First-principles data

formula, symmetry, method, result
CsLiHg2S3, P2221, r2SCAN meta-GGA, unit cell volume (14 atoms) 367.8 Å³
Cs2TcI4Cl2, I4/mmm, r²SCAN+rVV10, cell volume V (18 atoms) 681.8 Å³
niobium monophosphide, R3m, r2SCAN meta-GGA, "cell volume V (hexagonal axes, Z = 6) 194.0 Å³; volume per atom 16.17 Å³"
SnMgS2, P4mm, DFT-LDA, conventional cell volume (4 atoms) 91.36 Å³
Lu2MgS4, Fd-3m, r2SCAN meta-GGA, conventional cell volume (56 atoms) 1313 Å³
Cs2SrPb2Se4, C2/m, r²SCAN+rVV10, cell volume V (18 atoms) 644.4 Å³
Cs2LiGaI6, P4/mmm, SevenNet-l3i5 (machine-learned potential), volume of the unit cell 420.8 Å³; number of atoms in the cell 10
Li2EuSiO4, P3121, r2SCAN meta-GGA, cell volume 269.3 Å³; number of formula units Z 3
Pd2AgCu, Fm-3m, PET-OMat-S (machine-learned potential), cell volume V (16 atoms) 242.9 Å³
ordered HgMo2Te1.5Se2.5, Pm, r²SCAN+rVV10, unit cell volume 327.6 Å³; number of atoms in the cell 14
ThB2C, R-3m, r2SCAN meta-GGA, volume of the unit cell (hexagonal axes) 446.4 Å³; number of formula units Z 9
CrSi2O5, Imma, r²SCAN+U, unit cell volume 448.3 Å³; number of atoms in the cell 32; volume per atom 14.01 Å³
Cd3HgZn3S7, R3m, Stillinger-Weber (force field), unit cell volume (hexagonal axes) 947.3 Å³; number of atoms in the cell 42
WSTe, R3m, PET-OMat-S+D3(BJ) (machine-learned potential), "cell volume V (hexagonal axes, Z = 3) 185.7 Å³; volume per atom 20.63 Å³"
AlSn, P3m1, DFT (PBE), unit cell volume (4 atoms) 91.96 Å³
Hf5Ga3, P63/mcm, r2SCAN meta-GGA, volume of the unit cell (16 atoms) 311.7 Å³
Na2InPb, F-43m, PET-OMAD-S (machine-learned potential), unit cell volume 434.5 Å³; number of atoms in the cell 16
SnSSe, Pmc21, HSE06+D3, unit-cell volume 301.1 Å³; number of formula units Z 4
Cu2ZrP2, P-3m1, DFT (PBEsol), unit cell volume 74.96 Å³; number of formula units Z 1
K2Sn2Se5, C2/c, r2SCAN meta-GGA, volume of the conventional unit cell (36 atoms) 1103 Å³
LaYNb2O8, I-4, SevenNet-l3i5 (machine-learned potential), conventional cell volume (Z = 2) 328.4 Å³
Ir2Zn2B, P4/mbm, PET-OMat-S (machine-learned potential), unit cell volume (10 atoms) 136.9 Å³
Ni2NbO5, P-1, HSE06 hybrid DFT, volume of the conventional unit cell 168.3 Å³; number of formula units Z 2
Mg4STe3, P3m1, r²SCAN+D3(BJ), cell volume 241.8 Å³; number of formula units Z 1; volume per atom 30.23 Å³